Computed values

r²SCAN+rVV10 gives B₀.₅₄Si₀.₃₁Ti₀.₁₅O₁.₇₃ glass (remark: a learned potential made the glass) a Cahill-Pohl minimum thermal conductivity at 300 K of 0.91 W/(m K), a Cahill-Pohl minimum thermal conductivity at high temperature of 1.0 W/(m K), a longitudinal speed of sound of 4.67 km/s and a transverse speed of sound of 2.68 km/s.
r²SCAN gives Ba4In2O (P21/m) an energy above hull of 53 meV/atom, a cohesive energy of 3.37 eV/atom and a density of 4.60 g/cm³.
r²SCAN predicts that Ca₂Pd₄GeP₃ (P4̄m2, #115) has a mean Bader charge (Ca) of 1.44 e, a mean Bader charge (Pd) of -0.40 e, a mean Bader charge (Ge) of 0.21 e and a mean Bader charge (P) of -0.50 e.
r²SCAN+rVV10 with HSE06 band edges predicts that SnO(001) on a K₂O(110) substrate, lattice match 2 has a valence offset (film less substrate) of 0.196 eV and a conduction offset (film less substrate) of -2.78 eV.
r²SCAN gives La₂Pd₃ (Cmce, #64) a mean interband ε2 from 800 to 2500 nm of 33.
r²SCAN predicts that SmPd₂Ge (Pnma, #62) has an energy of formation of -0.93 eV per atom.
r²SCAN+U gives La₃AgFe₄O₁₂ (Pm, #6) a log moment slope with log volume of 0.27 and a hydrostatic bulk modulus of 172 GPa.
r²SCAN gives Y₃MgPt₁₂ (P4/mmm, #123) a volume of 16.7 Å³ per atom.
HSE gives the (Sc_Hf–W_Hf) defect complex in HZO (Pc, #7) (long-range-ordered alloy) (remark: some electrons of Sc_Hf–W_Hf(-4) may be the host's own; some electrons of Sc_Hf–W_Hf(-5) may be the host's own) a transition level above valence band (-4/-5) of 5.50 eV and a transition level below conduction band (-4/-5) of 0.08 eV.
r²SCAN+U gives sarcopside-type cobalt phosphate an elastic constant (C44) of 62.7 GPa, an elastic constant (C55) of 43.7 GPa, an elastic constant (C66) of 43.4 GPa, an elastic constant (C15) of -22.5 GPa, an elastic constant (C25) of -16.2 GPa and an elastic constant (C35) of -13.4 GPa.
r²SCAN gives Nb₂MoMn (Pmma, #51) a quadrupole coupling size (Mn) of 8.38 MHz and a highest NQR line (Mn) of 2.51 MHz.
WC gives Ta₅W₂ (R3̄m, #166) a density of states within about 0.2 eV of the Fermi level of 0.971 states/eV per atom.
r²SCAN gives Cr₄InGeN₂ (P6̄m2, #187) a plasma frequency of 2.58 eV, a rms Fermi velocity of 2.81 ×10⁵ m/s, a resistivity times mean free path of 25.2 ×10⁻¹⁶ Ω m², a lowest plasma frequency of 0.91 eV, a highest plasma frequency of 3.09 eV and a resistivity times mean free path along best axis of 18.0 ×10⁻¹⁶ Ω m².
r²SCAN gives Fe₃Co₄ (R3m, #160) a magnetisation of 2.35 T and a spin polarisation at Fermi level of -65 %.
HSE06 + spin-orbit coupling predicts that conduction-band electrons in Ba₂MoO₃F₄ (Cc, #9) has a highest power factor over relaxation time (300 K) of 14 ×10¹⁰ W/(m K² s), a highest power factor over relaxation time (600 K) of 25 ×10¹⁰ W/(m K² s) and a highest power factor over relaxation time (900 K) of 34 ×10¹⁰ W/(m K² s).
r²SCAN predicts that YFe12B6 (R-3m) has a states at the Fermi level of 0.56 per eV per atom.
r²SCAN predicts that TiNb₄Sn (Cmmm, #65) has a field gradient Vzz (Ti) of -3.98 ×10²¹ V/m², a field gradient's asymmetry (Ti) of 0.26, a quadrupole coupling size (Ti) of 23.8 MHz, a highest NQR line (Ti) of 5.06 MHz, a field gradient Vzz (Sn) of 3.52 ×10²¹ V/m² and a field gradient's asymmetry (Sn) of 0.94.
r²SCAN+rVV10 gives Cs2Ag2Ni(SCN)6·2H2O (P21/c) an elastic constant (C46) of -0.5 GPa.
HSE predicts that Cr₃Ti(PO₄)₆ (P1, #1) has a sizes of the largest moments within atomic spheres (Cr) of 1.71 μB.
r²SCAN + spin-orbit coupling predicts that holes in Sr6Mg7H26 (C2/m) has a Seebeck coefficient at 600 K (doping 1e+18 per cm³) of 686 μV/K, a Seebeck coefficient at 600 K (doping 1e+19 per cm³) of 488 μV/K, a Seebeck coefficient at 600 K (doping 1e+20 per cm³) of 289 μV/K and a Seebeck coefficient at 600 K (doping 1e+21 per cm³) of 83 μV/K.
vdW-DF3-opt1 predicts that Pt₂AgCu₃ (P4/mmm, #123) has a density of states within about 0.2 eV of the Fermi level of 0.498 states/eV per atom.
HSE gives MgNbPt₂ (P4/mmm, #123) an elastic constant C33 of 247.2 GPa, an elastic constant C44 of 121.0 GPa, a Poisson's ratio (Hill average) of 0.263, a longitudinal speed of sound in a polycrystal of 4.812 km/s, a transverse speed of sound in a polycrystal of 2.729 km/s and an elastic Debye temperature of 360.7 K.
GGA-PBEsol predicts that RhIr₂Mg₃ (P4/mmm, #123) has a lowest optical phonon at the zone centre (negative if imaginary) of 93.70 cm⁻¹.
r²SCAN predicts that Sc₂VInC (P4/mmm, #123) has a bulk modulus of 114 GPa.